{"compound": "CsSH", "space_group": "I4/m", "method": "r²SCAN+rVV10", "constant-volume heat capacity (Cv, 50 K) [J/(mol K)]": 30.6, "constant-volume heat capacity (Cv, 100 K) [J/(mol K)]": 43.8, "constant-volume heat capacity (Cv, 200 K) [J/(mol K)]": 54.0, "constant-volume heat capacity (Cv, 298 K) [J/(mol K)]": 59.4, "constant-volume heat capacity (Cv, 600 K) [J/(mol K)]": 65.1, "constant-volume heat capacity (Cv, 1000 K) [J/(mol K)]": 68.7}
{"compound": "CuAl with Au on 1 of 10 Cu sites and In on 2 of 10 Al sites", "method": "r2SCAN", "excess volume relative to the pure elements [%]": -1.93, "formation energy [eV/atom]": -0.203, "energy above competing phases [eV/atom]": 0.046}